ZrRu$_3$C [R$\bar{3}$m]
functional: PBEsol+DMFT
electronic heat capacity coefficient γ: 4.510 mJ/(mol K²)

LiSmPd$_2$P$_2$ [P$\bar{3}$m1]
functional: PBEsol+DMFT
electronic heat capacity coefficient γ: 6.564 mJ/(mol K²)

ordered Zr$_{0.2}$Ti$_{0.8}$Se$_2$ [P$\bar{3}$m1]
functional: PBEsol+DMFT
electronic heat capacity coefficient γ: 1.437 mJ/(mol K²)

MoB [I41/amd]
functional: PBEsol+DMFT
electronic heat capacity coefficient γ: 1.634 mJ/(mol K²)
measured: MoB (phase not stated): Sommerfeld coefficient 2.32 mJ/(mol K²)

FeNi$_2$Te$_4$ [C2/m], +0.5% biaxial strain in the (100) plane
functional: PBEsol+DMFT
electronic heat capacity coefficient γ: 21.161 mJ/(mol K²)

NbMoAuAl$_5$ [Pmm2]
functional: PBEsol+DMFT
electronic heat capacity coefficient γ: 6.552 mJ/(mol K²)

VWHf$_2$C$_4$ [R$\bar{3}$m]
functional: PBEsol+DMFT
electronic heat capacity coefficient γ: 8.024 mJ/(mol K²)

LaCu3O4 [Pm-3n]
functional: PBEsol+DMFT
electronic heat capacity coefficient γ: 10.744 mJ/(mol K²)